Calculated properties

Diffusion of zinc-site lithium via zinc vacancies in zinc-blende ZnS (3- charge state) was studied in hybrid DFT (HSE06) (remark: The guest and the vacancy have formal charges of one sign, so they may repel, and be kept together only by the definition), where its three-dimensional migration energy equals 1.18 eV and its highest transition-state energy among solute hops equals 0.56 eV.

Within RPA+ on HSE06's orbitals, Cr_i migration in ordered zinc-blende SiGe (1+ charge state, unpaired electrons: 5) is found to have a three-dimensional diffusion barrier of 0.61 eV.

Within DFT (r2SCAN), Cl_i migration in wurtzite beryllium oxide (1- charge state) (remark: this method missed its lab check) is found to have a three-dimensional diffusion barrier of 2.04 eV.

Within hybrid DFT (HSE06), Sn_i migration in zinc selenide (neutral charge state) is found to have a three-dimensional migration energy of 0.49 eV.

Sb_i migration in β-gallium oxide (3+ charge state) was studied in hybrid DFT (HSE06), where its migration barrier height along [0 1 0] equals 0.88 eV.

Ar_i migration in bixbyite yttrium oxide (neutral charge state) was studied in hybrid DFT (HSE06) (remark: this method missed its lab check), where its three-dimensional diffusion barrier equals 1.80 eV.

Within DFT (r2SCAN), diffusion of silicon-site aluminum via silicon vacancies in silicon (1- charge state) (remark: In r2SCAN, at the lowest form, the triplet lies only +0.06 eV from the closed shell before it relaxes, and it has a path only in the smaller cell; this method missed its lab check) is found to have a three-dimensional diffusion barrier of 1.56 eV.

He_i migration in magnesium oxide (neutral charge state) was studied in DFT (r2SCAN), where its three-dimensional migration energy equals 0.79 eV.

In_i migration in gallium phosphide (1+ charge state) was studied in hybrid DFT (HSE06), where its three-dimensional migration energy equals 1.20 eV.

Within DFT (r2SCAN), Pd_i migration in corundum alumina (2+ charge state, unpaired electrons: 2) (remark: If the spin changes on the way, to 0 unpaired electrons, the barrier in r2SCAN could be as low as 2.42 eV; If the spin changes on the way, to 0 unpaired electrons, the barrier in HSE06 could be as low as 2.41 eV; this method missed its lab check) is found to have a three-dimensional diffusion barrier of 2.98 eV.

N migration by the vacancy mechanism in InGaAs2 [P-4m2] (ordered zinc-blende, on As's site, paired with a vacancy of As, charge +1) was studied in hybrid DFT (HSE06), where its migration barrier height along [1 0 0] equals 2.64 eV and its highest transition-state energy among solute hops equals 2.64 eV.

Within RPA+ on HSE06's orbitals, N_i migration in anatase titanium dioxide (3+ charge state) (remark: this method missed its lab check) is found to have a three-dimensional diffusion barrier of 1.70 eV.

N migration by the vacancy mechanism in SiC (3C, on C's site, paired with a vacancy of C, charge +2, unpaired electrons: 1) was studied in RPA+ on HSE06's orbitals (remark: HSE06's own value at that k-point differs by 0.34 eV from that with the cell's usual sampling, so the defect's levels disperse or its state differs; The program warned of lost_moment; this method missed its lab check), where its three-dimensional diffusion barrier equals 4.44 eV.

Within DFT (r2SCAN), diffusion of ruthenium-site cobalt via ruthenium vacancies in ruthenium is found to have a three-dimensional migration energy of 2.01 eV, a highest transition-state energy among solute hops of 1.44 eV, a diffusivity activation energy E_A of 4.80 eV, a formation energy ΔE_f per vacancy of 2.89 eV and a solute-vacancy binding energy (positive when binding is favorable) of 0.10 eV.

Within DFT (r2SCAN), N migration by the interstitial mechanism in Cu2O [Pn-3m] (cuprite, charge -1) (remark: At the lowest form the closed shell isn't the lowest electronic state; In HSE06 the form with 2 unpaired electrons is 0.26 eV lower, and its own barrier is 1.32 eV) is found to have a three-dimensional migration energy of 1.20 eV.

Diffusion of titanium-site cobalt via titanium vacancies in titanium nitride was studied in DFT (r2SCAN) (remark: The lowest form has the vacancy as far from the guest as the definition allows, so they may repel, and be kept together only by the definition), where its three-dimensional migration energy equals 3.11 eV and its highest transition-state energy among solute hops equals 1.50 eV.